Fe2Co13 (-113) surface (P-1), Fe2Co13 termination above Fe2Co13 | r2SCAN meta-GGA | surface energy σ: 2.43 J/m²
RbTiSe2 (C2/c), (001) surface, 11.0 Å film | DFT-LDA (remark: doubtful: it includes the strain energy of another functional's geometry) | surface energy σ: 0.70 J/m²
La5CSb3 (10-11) surface (P63/mcm) | r2SCAN meta-GGA | surface energy σ: 0.88 J/m²
hexagonal close-packed xenon (11-22) surface | r2SCAN+rVV10 | surface energy σ: 0.07 J/m²
MnBe2 (10-13) surface (P63/mmc) | r2SCAN meta-GGA | surface energy σ: 2.73 J/m²
β-rubidium oxalate (201) surface | r2SCAN meta-GGA | surface energy σ: 0.23 J/m²
Li2AgSb (100) surface (F-43m) | r2SCAN+rVV10 | surface energy σ: 0.84 J/m²
rock-salt tin arsenide (110) surface, half a plane of SnAs termination above SnAs | r2SCAN meta-GGA | surface energy σ: 0.54 J/m²